Simulation summary

D019 MoIr3
functional: AM05
unit-cell volume: 112.9 Å³
number of atoms in the cell: 8

rhombohedral MnAl2TiO6 in R3
functional: r2SCAN meta-GGA
remark: not the ground state
unit-cell volume (hexagonal axes): 284.6 Å³
number of atoms in the cell: 30

trigonal ordered Zn0.5Hg0.5S in P3m1
functional: DFT (PBEsol)
unit-cell volume: 88.91 Å³
number of atoms in the cell: 4

AgCrS2O8 in C2/m
functional: PBE+U
unit-cell volume: 327.8 Å³
number of formula units Z: 2

tetragonal CrNi6Pb in P4/mmm
functional: MACE-MPA-0 (machine-learned potential)
unit-cell volume: 99.90 Å³
number of formula units Z: 1

ZnSnWO6 in P-31c
functional: SevenNet-0 (machine-learned potential)
unit-cell volume (Z = 2): 209.9 Å³

orthorhombic MgZr5Zn6 in Immm
functional: r2SCAN meta-GGA
unit-cell volume (24 atoms): 435.4 Å³

Cs2AgYCl6 in Fm-3m
functional: PET-OMat-S (machine-learned potential)
unit-cell volume (40 atoms): 1277 Å³

orthorhombic WPd4Ag in Pmmm
functional: EAM (force field)
unit-cell volume (Z = 1): 94.63 Å³

Mg4Cd6SeS3Te6 in C2
functional: DFT (PBEsol)
unit-cell volume: 1207 Å³
number of formula units Z: 2

Li2ICl in P3m1
functional: r2SCAN+rVV10
unit-cell volume: 103.4 Å³
number of formula units Z: 1
volume per atom: 25.86 Å³

orthorhombic HfSi2GeO8 in Cmm2
functional: DFT (PBEsol)
unit-cell volume (24 atoms): 224.4 Å³

rhombohedral YAl3O6 in R3
functional: r2SCAN+D3(BJ)
unit-cell volume (hexagonal axes, Z = 3): 285.2 Å³

hexagonal WMoSb2I2 in P-6m2
functional: rev-vdW-DF2
unit-cell volume: 146.2 Å³
number of formula units Z: 1

monoclinic Zr2TaMoC4 in C2/m
functional: r2SCAN meta-GGA
unit-cell volume (16 atoms): 188.5 Å³
volume per atom: 11.78 Å³

orthorhombic BiMnSbSeS3 in Cmc21
functional: r2SCAN+rVV10
unit-cell volume (28 atoms): 675.4 Å³